Simulation summary

With DFT (PBEsol), we obtain for Ir1 Ru2 Ti4 in P-1 a cell volume (14 atoms) of 201.7 Å³. With DFT (r2SCAN), we obtain for CoPt2Al4 in R-3m a unit cell volume (hexagonal axes, Z = 3) of 305.8 Å³ and a volume per atom of 14.56 Å³. With DFT (r2SCAN), we obtain for Ga3 Ni1 Sn2 Y3 in P-62m a cell volume V (Z = 1) of 194.1 Å³ and a volume per atom of 21.56 Å³. With DFT (LDA), we obtain for Co2 Ge2 U1 in I4/mmm a volume of the unit cell of 148.3 Å³ and a number of atoms in the cell of 10. With DFT (r2SCAN), we obtain for Cd1 Li2 S1 Se1 Si1 Te2 in Cm a cell volume V (16 atoms) of 418.3 Å³. With DFT (r2SCAN), we obtain for Ge3 Mo1 Si1 W1 in Cm a volume of the unit cell of 175.5 Å³ and a number of formula units Z of 2. With r2SCAN+rVV10, we obtain for I1 O3 in P-1 a volume of the conventional unit cell (16 atoms) of 214.4 Å³. Calculations on Co2 Ni1 Ru1 Si8 in C2/m with revPBE yield a unit-cell volume of 330.9 Å³ and a number of formula units Z of 2.